Calculations on rhombohedral CsScSe2 (R-3m, No. 166) with vdW-DF yield a computed lowest direct bandgap of 2.018 eV.

Calculations on triclinic C6H16O4P2 (P-1, No. 2) (P = 2 GPa) with HSE06+D3 yield a computed lowest direct bandgap of 5.437 eV.